Simulation summary

- HgZn$_{2}$Te$_{3}$ in P3m1, #156: HSE06 volume of the conventional unit cell 186.4 Å³, number of atoms in the cell 6, volume per atom 31.07 Å³